DFT results

[r²SCAN+SOC] TiPo [P6₃/mmc], (101̄0) surface, 6.4 Å slab: work function = 3.8 eV
[r²SCAN+rVV10] Nd₂N [R3̄m], (101̄7) surface: work function = 2.8 eV
[r2SCAN] V₆PdGa [Pm3̄], (312) surface: work function = 3.9 eV
[r2SCAN] Sr₄Ca₃Mg [P4/mmm], (101) surface, top layer a half-occupied layer of Mg, then Sr: work function = 2.8 eV
[r2SCAN] Ti₄Sn [Imma], (105) surface: work function = 4.2 eV
[r2SCAN] L21 Ni₂HfGa, (100) surface, top layer HfGa, then 2 Ni: work function = 3.9 eV
[r²SCAN+SOC] Mg₂Ag₂In [P4/mbm], (100) surface, 3.8 Å slab: work function = 3.9 eV
[r2SCAN] Ru₅Si₃ [Pbam], (041) surface, top layer Ru₂Si, then RuSi: work function = 4.8 eV
[r2SCAN] Sc₅Ir₄Ag [P4/mmm], (100) surface, top layer Ir₄Ag, then 5 Sc: work function = 4.2 eV
[vdW-DF3-opt2] Sc₇Rh₂Se₂ [Imm2], (010) surface, 21.0 Å slab: work function = 4.0 eV
[r2SCAN] LaIrAs [I41md], (001) surface, ending in half a plane of La over As: work function = 2.4 eV
[HSE06] Ti3Se [I-4], (100) surface, 10.1 Å film: work function = 3.2 eV
[PBEsol] Ta₂Ru₅As [Pbam], (100) surface, 13.5 Å slab: work function = 4.3 eV
[optB88-vdW] Fe2CoAl [F-43m], (110) surface, 6.0 Å film: work function = 4.7 eV
[r2SCAN] ZrCuGa [P6̄m2], (112̄0) surface, 6.2 Å slab: work function = 4.3 eV
[PBEsol] SrLaO₄ [Cm], (010) surface, 8.1 Å slab: work function = 4.3 eV
[HISS] RhPd₅ [Cmmm], (010) surface, 11.6 Å slab: work function = 5.0 eV
[r2SCAN] LiMg₂Ag [Fm3̄m], (111) surface: work function = 3.1 eV
[HSE06] MgPd8 [I4/mmm], (100) surface, 16.5 Å film: work function = 4.7 eV
[r2SCAN] Y₂Ni₃Si₅ [Ibam], (021) surface, top layer Y₂Ni₃Si₅, then Y₂Ni₃Si₅: work function = 4.2 eV
[PBEsol] Ta₂CrB₂ [P4/mbm], (201) surface, spin-restricted: work function = 4.7 eV
[r²SCAN+rVV10] NaMo₃Se₃ [P6₃/m], (101̄0) surface: work function = 3.7 eV
[r²SCAN+rVV10] MoPt2 [Immm], (110) surface: work function = 5.3 eV
[r2SCAN] Ni4PdAlP [P4/mmm], (001) surface, ending in PdAl over 2 Ni: work function = 4.7 eV
[HSE06+D3(BJ)] HfBiTe, ultrathin sheet, bilayer, 180° twist, Te on top of Hf (remark: doubtful): work function = 4.7 eV
[r2SCAN] YMg₅Rh₆ [Cmmm], (100) surface, top layer YMg₅Rh₆, then YMg₅Rh₆: work function = 4.1 eV
[r2SCAN] Nb₃CN₂ [Immm], (001) surface, 14.1 Å slab: work function = 3.2 eV
[r2SCAN] Heusler ScNi₂Sn, (111) surface, top layer Sc, then Ni: work function = 2.7 eV
[r2SCAN] ScHf₃ [P6₃/mmc], (0001) surface: work function = 4.3 eV
[r2SCAN] ZnCr₃(SO₄)₆ [R3], (101̄1) surface, top layer O (out of SO), then S (out of SO) and 2 O: work function = 8.4 eV
[r2SCAN] Zr₅AlSb₃ [P6₃/mcm], (0001) surface, top layer Zr₃Sb₃, then Zr₂Al: work function = 3.7 eV
[r2SCAN] Cs₆Pt₅ [R3̄], (112̄0) surface: work function = 1.1 eV